{"compound": "Sc6Sb3AsSe2", "space_group": "No. 12", "system": "(010) surface plane, 11.8 Å thick film", "method": "HSE", "calculated energy gap [eV]": 0.00}